Task: estimate the SevenNet-l3i5 (machine-learned potential) result for Zn₄S₃Te [I-42m].
Answer: unit cell volume 358.4 Å³ and number of atoms in the cell 16

Q: What does TM give for SrBaNI [P-3m1]?
A: The unit cell volume is 231.4 Å³ and the number of atoms in the cell is 8.

Q: What does PBEsol give for CaNiF₃ [Pm-3m]?
A: The unit cell volume (Z = 1) is 66.04 Å³.

Task: estimate the r²SCAN result for Zr₃RuO [Cmcm].
Answer: unit cell volume (20 atoms) 335.8 Å³ and volume per atom 16.79 Å³

Q: What does HSE06 give for Be2Cd2SeTe3 [Amm2]?
A: The unit cell volume is 429.0 Å³, the number of formula units Z is 2 and the volume per atom is 26.81 Å³.

Q: What does rSCAN give for zirconium monophosphide [R3m]?
A: The unit cell volume (hexagonal axes) is 223.4 Å³ and the number of atoms in the cell is 12.

Q: What does MACE-MPA-0 (machine-learned potential) give for Sr₂SnTiO₆ [I4/m]?
A: The unit cell volume (Z = 2) is 258.4 Å³.

Q: What does r2SCAN+rVV10 give for Na₃HfNbSi₃O₁₂ [Cc]?
A: The unit cell volume (Z = 4) is 1031 Å³.

Task: estimate the BEEF-vdW result for Ag₃CuSe₂ [R32].
Answer: unit cell volume (hexagonal axes, 18 atoms) 408.5 Å³

Task: estimate the MACE-MPA-0+D3(BJ) (machine-learned potential) result for Zr₃GeO₈ [Amm2].
Answer: unit cell volume (Z = 2) 269.8 Å³

Task: estimate the PBEsol result for CdZn₃O₄ [P-4m2].
Answer: unit cell volume 102.6 Å³ and number of formula units Z 1

Task: estimate the PBEsol result for Co₄CuRuAl₂ [Cmmm].
Answer: unit cell volume (Z = 2) 183.0 Å³ and volume per atom 11.43 Å³

Q: What does LDA give for Ti₂Ir₂NiCuAl₂ [P-4m2]?
A: The unit cell volume (Z = 1) is 106.1 Å³ and the volume per atom is 13.26 Å³.

Task: estimate the r2SCAN+rVV10 result for C19H20O4 [P1].
Answer: unit cell volume 368.1 Å³, number of formula units Z 1 and volume per atom 8.560 Å³

Q: What does LDA give for NaSc₇Hf₂N₁₀ [R3m]?
A: The unit cell volume (hexagonal axes, 60 atoms) is 675.6 Å³.

Q: What does r2SCAN+rVV10 give for ScTi₄P₅ [Cmcm]?
A: The unit cell volume is 1281 Å³, the number of atoms in the cell is 80 and the volume per atom is 16.01 Å³.